First-principles data

DFT-r2SCAN gives the Pd-Sn compound PdSn2 [Fm-3m] (remark: without LO-TO splitting) a highest Γ-point phonon frequency of 138 1/cm.
r²SCAN+rVV10 gives Nb2NiSe2S4 [C2/m] (remark: without LO-TO splitting) a highest Γ-point phonon frequency of 402 1/cm.